Computed values

formula & symmetry & system & theory & result \\
\hline
HfZrMo & #107 & - & r²SCAN & reflectivity for light of wavelength 450 nm 51 %; reflectivity for light of wavelength 550 nm 49 %; reflectivity for light of wavelength 633 nm 48 %; reflectivity for light of wavelength 650 nm 50 % \\
face-centered cubic Pd & - & - & r²SCAN & average atomic basin volume of palladium from Bader analysis 15.0 Å^3 \\
β-PbO2 & P42/mnm & +2.4% biaxial strain in the (100) plane, other dimensions held & vdW-DF3-opt1 & softest optical mode frequency at q = 0 (negative if unstable) 58.13 1/cm \\
CuBe$_3$Zn$_2$ & #166 & - & r²SCAN & modulus of elasticity in shear 109 GPa; E-modulus 255 GPa \\